1. YScO3 (space group P63cm): r²SCAN volume of the unit cell 401.1 Å³, number of atoms in the cell 30, volume per atom 13.37 Å³